Simulation summary

Task: estimate the r2SCAN+rVV10 result for B₁₃C₂ (0001)/aluminum fluoride (0001).
Answer: shortest distance across 1.42 Å and interface dipole -1.82 eV

Task: estimate the G0W0@HSE06, with spin-orbit coupling where it matters, at 300 K result for La₂TiO₅ in Pnma, #62 (start: HSE06, carriers: electrons).
Answer: density-of-states mass of the electrons by G0W0 2.91 mₑ

Task: estimate the r2SCAN result for CsCuSe in Cmcm, #63 (+1.2% uniaxial strain parallel to [100]).
Answer: lowest optical phonon at the zone centre (negative if imaginary) 21.98 cm⁻¹, mean electronic relative permittivity 4.020 and long-wavelength refractive index (mean over directions) 2.005

Task: estimate the r2SCAN result for LaIrO₃ in Pnma, #62 (T/K = 600).
Answer: lattice thermal conductivity 3.3 W/(m K), isotopically pure lattice thermal conductivity 3.3 W/(m K), lattice thermal conductivity in 100 nm grains 2.7 W/(m K), lattice thermal diffusivity 1.1 mm²/s, isochoric heat capacity 3.07 MJ/(m³ K) and heat capacity weighted anharmonic linewidth percent of frequency 5.3

Task: estimate the r2SCAN+rVV10 with HSE06 band edges result for a molybdenum (100)/hafnium germanate (001) Schottky contact (remark: this method failed a lab check: a barrier's change between two metals on one substrate).
Answer: electron barrier 2.47 eV and hole barrier 3.77 eV

Task: estimate the r2SCAN with spin–orbit coupling result for free carriers (electrons) in ScF₃ in P6/mmm, #191.
Answer: Seebeck coefficient at 300 K (doping 1e+18 per cm³) -704 μV/K, Seebeck coefficient at 300 K (doping 1e+19 per cm³) -506 μV/K, Seebeck coefficient at 300 K (doping 1e+20 per cm³) -311 μV/K and Seebeck coefficient at 300 K (doping 1e+21 per cm³) -126 μV/K

Q: What does HSE06 give for MgC2 in P42/mnm?
A: The computed least direct gap is 3.94 eV.

Task: estimate the r2SCAN+U result for Fe3(PO4)2(OH)2 in P21/c (at 300 K).
Answer: frequency below which heat is carried in 100 nm grains (50%) 80 cm-1 and frequency below which heat is carried in 100 nm grains (90%) 205 cm-1

Q: What does DD-RSH-CAM give for Se on W's site in 2H-WSe2 in P63/mmc?
A: The transition level above valence band (0/-1) is 0.90 eV and the transition level below conduction band (0/-1) is 0.61 eV.

Q: What does PET-OMAD-S (machine-learned potential) give for Ag₂HgSbTe₄ in I4̄2m, #121?
A: The lowest optical phonon at the zone centre (negative if imaginary) is 21.28 cm⁻¹.

Task: estimate the r2SCAN result for PtGaTaO₆ in P4₂nm, #102 (T/K = 300).
Answer: median free path (heat carriers) 94 nm, median speed (heat carriers) 3.1 km/s and median lifetime (heat carriers) 25 ps

Task: estimate the r2SCAN+U result for YCr(BO₃)₂ in R3̄, #148.
Answer: mean Bader charge (Y) 2.34 e, mean Bader charge (Cr) 1.95 e, mean Bader charge (B) 2.42 e and mean Bader charge (O) -1.52 e

Q: What does r2SCAN give for YMg(CN₂)N in R3m, #160?
A: The electronic permittivity by r2SCAN is 4.57.

Task: estimate the G0W0+BSE result for SrZnCdF₆ in P312, #149.
Answer: binding energy of the lowest direct exciton 1.633 eV and refractive index at 589 nm with excitons 1.493

Q: What does r2SCAN give for Nb3Mn8Zn in Cm?
A: The elastic constant (C44) is 73.8 GPa, the elastic constant (C55) is 67.4 GPa, the elastic constant (C66) is 88.4 GPa, the elastic constant (C15) is -4.2 GPa, the elastic constant (C25) is 7.4 GPa and the elastic constant (C35) is 7.0 GPa.

Task: estimate the GAM result for ZrGeO₄ in Cmmm, #65 (+3% equibiaxial strain in (001)).
Answer: lowest optical phonon at the zone centre (negative if imaginary) 134.4 cm⁻¹, mean electronic relative permittivity 4.950 and long-wavelength refractive index (mean over directions) 2.225